We ran r²SCAN on BeTlBr3(001) (C2/m) (21.7 Å film) and found that its surface energy γ is 0.05 J/m2.

We ran r²SCAN on the (001) surface of YRh4B4 (P42/nmc) (ending in half a plane of Y over Rh2B2) and found that its surface energy γ is 1.78 J/m2.

We ran r²SCAN on Li2RuNbO6(01-15) (R3) and found that its surface energy γ is 1.21 J/m2.

When NaAg2In5(001) (Immm) is calculated with r²SCAN, the surface energy γ is 0.46 J/m2.

When Nd5Ga3(101) (I4/mcm) (terminated by half a plane of Nd, with Nd and Ga beneath) is calculated with r²SCAN, the surface energy γ is 1.00 J/m2.

When HfTi2Co4Sn2Sb(031) (Imm2) is calculated with PBEsol, the surface energy γ is 1.90 J/m2.

We ran r²SCAN on calcium peroxide(10-1) (C2/c) and found that its surface energy γ is 0.55 J/m2.

When the (100) surface of In4GaAs5 (I-4) (9.5 Å film) is calculated with PBEsol, the surface energy γ is 0.77 J/m2.

When the (010) surface of CsRb4Br5 (Immm) (10.4 Å film) is calculated with PBEsol, the surface energy γ is 0.10 J/m2.

We ran r²SCAN on Na3HgF7(10-1) (P1) and found that its surface energy γ is 0.28 J/m2.

When the (100) surface of SrPt2Ge2 (P21/c) is calculated with r²SCAN, the surface energy γ is 0.99 J/m2.

When PrPdHg5(112) (P4/mmm) is calculated with r²SCAN, the surface energy γ is 0.62 J/m2.

We ran EAM (force field) on CoPt2Ni(11-20) (R-3m) (8.0 Å film) and found that its surface energy γ is 2.63 J/m2.

When Ti5Co6Ni(001) (Immm) (5.9 Å film) is calculated with PET-OMat-S (machine-learned potential), the surface energy γ is 2.12 J/m2.

When ThGe(110) (I41md) is calculated with r²SCAN, the surface energy γ is 0.92 J/m2.

When CaRhAs2(150) (Cmcm) is calculated with r2SCAN+rVV10, the surface energy γ is 0.99 J/m2.

We ran r²SCAN on Pd21Ge8(100) (I41/a) (terminated by half a plane of Pd, with Pd and Pd beneath) and found that its surface energy γ is 1.48 J/m2.

We ran HSEsol on HfZr4C4N(110) (I4/mmm) (4.6 Å film) (remark: doubtful: it includes the strain energy of another functional's geometry) and found that its surface energy γ is 1.96 J/m2.

When the (001) surface of K3Sc10S15 (C2/m) is calculated with r²SCAN, the surface energy γ is 0.31 J/m2.

When Zr3GeN2(10-10) (P63/mmc) is calculated with r²SCAN, the surface energy γ is 1.59 J/m2.

We ran MACE-MPA-0 (machine-learned potential) on U2Fe2Sn(100) (P4/mbm) (3.6 Å film) and found that its surface energy γ is 1.52 J/m2.

We ran r²SCAN on the (001) surface of Cu2GaF6 (Pnnm) (ending in Cu over 2 F) and found that its surface energy γ is 0.52 J/m2.

We ran r2SCAN+rVV10 on HgZn2Se3(010) (Imm2) and found that its surface energy γ is 0.44 J/m2.

We ran r²SCAN on the (10-1) surface of AgSCN (C2/c) (ending in S over C) and found that its surface energy γ is 0.10 J/m2.